Calculated properties

When Ga6AlSn (P4/mmm) is calculated with r²SCAN, the interband imaginary permittivity ε″ at 3 eV is 6.2 and the interband imaginary permittivity ε″ at 5 eV is 1.1.
When Ti$_3$CN$_2$ (Immm, orthorhombic) is calculated with r²SCAN, the absorption cross section per particle volume (C$_{abs}$/V) for a small sphere immersed in water, 400 to 700 nm is 21 μm²/μm³ and the absorption cross section per particle volume (C$_{abs}$/V) for a small sphere immersed in water, 700 to 1350 nm is 11 μm²/μm³.
We ran r2SCAN+U shifted to the HSE06 gap on ZnMo$_2$O$_4$ (zinc molybdenum oxide) (P1, triclinic) and found that its calculated offset of the absorption onset above the band gap is 0.60 eV, its lowest photon energy with direct absorption coefficient α$_{dir}$ ≥ 10 μm⁻¹ is 3.72 eV, its α$_{direct}$ at λ = 589 nm is 0.00 per μm and its limiting efficiency of a 0.5-micrometre-thick solar cell based on the direct absorption spectrum is 3.4 %.
When Rb$_3$TlPa$_2$Se$_6$ (rubidium thallium protactinium selenide) (C2/m, monoclinic) is calculated with r2SCAN+rVV10, the ΔE$_{hull}$ is 22 meV/atom, the atomization energy per atom is 4.37 eV atom⁻¹, the ρ$_{calc}$ is 5.86 g/cm^3 and the E$_{form}$ (SOC) is -1.461 eV atom⁻¹.
When BaPtP$_2$O$_8$ (C2/m, monoclinic) is calculated with r²SCAN, the non-SOC r2SCAN band gap is 2.07 eV.
We ran r2SCAN + spin-orbit coupling on Ba$_2$BiAlTe$_5$ (barium bismuth aluminum telluride) (Cmc2$_1$, orthorhombic) and found that its r²SCAN energy gap with spin-orbit interaction is 1.11 eV.
When intermetallic Cr$_2$RhPt (Cmmm, orthorhombic) is calculated with TPSS (remark: not the ground state; doubtful), the density of states N(E) averaged over approximately E$_F$ ± 0.2 eV is 1.170 states/eV per atom and the avg. Fermi velocity v$_F$ is 3.003 10⁵ m/s.
When intermetallic La$_3$Pt$_2$CuIn$_3$ (P-62m, hexagonal) is calculated with r²SCAN, the shear modulus of elasticity is 35.5 GPa, the tensile modulus is 93.5 GPa, the Poisson's ratio (μ) is 0.32, the ρ$_{calc}$ is 9.41 g/cm^3, the bulk modulus is 84.1 GPa and the universal anisotropic index is 0.54.
We ran r2SCAN+rVV10 on intermetallic Ca$_3$Pd$_4$Bi$_8$ (Pbam, orthorhombic) (remark: metallic, and in good metals electrons carry most of the heat) and found that its K/G is 2.53, its longitudinal sound velocity v$_L$ is 3.05 km/s, its transverse elastic wave velocity v$_t$ is 1.55 km/s, its average sound velocity is 1.74 km/s, its Debye temperature T$_D$ is 175 K and its amorphous limit of the lattice thermal conductivity is 0.39 W/(m K).
We ran r2SCAN+rVV10 on Sr$_5$Sb$_3$ (strontium antimonide) (P6$_3$/mcm, hexagonal) and found that its fractional change in magnetic moment per fractional change in volume is -0.12 and its bulk modulus is 32.0 GPa.
We ran r²SCAN on intermetallic Y$_6$Pd$_{13}$Ga$_4$ (Im-3m, cubic) and found that its bulk modulus B is 125 GPa.
When CuAu$_3$F$_9$ (copper gold fluoride) (C222$_1$, orthorhombic) is calculated with r²SCAN, the ΔE$_{hull}$ is 65 meV/atom, the atomization energy per atom is 2.91 eV atom⁻¹, the ρ$_{calc}$ is 7.21 g/cm^3 and the E$_{form}$ (SOC) is -1.230 eV atom⁻¹.
When a P-3m1 SrMg$_2$Sb$_2$(0001)/F-43m LiZnP(110) junction is calculated with r2SCAN+rVV10 with HSE06 band edges, the ΔE$_v$ (SrMg$_2$Sb$_2$ relative to LiZnP) is 0.450 eV and the ΔE$_c$ (SrMg$_2$Sb$_2$ relative to LiZnP) is -0.108 eV.
We ran r²SCAN on intermetallic MgHfCoIr (F-43m, cubic) (remark: metallic, and in good metals electrons carry most of the heat) and found that its K/G is 2.17, its longitudinal sound velocity v$_L$ is 4.52 km/s, its transverse elastic wave velocity v$_t$ is 2.42 km/s, its average sound velocity is 2.70 km/s, its Debye temperature T$_D$ is 323 K and its amorphous limit of the lattice thermal conductivity is 0.84 W/(m K).
When Li$_2$PbO$_3$ (lithium lead oxide) (Cmc2$_1$, orthorhombic) is calculated with MACE-MPA-0 (machine-learned potential), the bulk modulus B is 60 GPa.
We ran r²SCAN on Ca2NiGa7 (P-4m2) and found that its resistivity–mean free path product along the worst axis is 30.2 ×10⁻¹⁶ Ω m².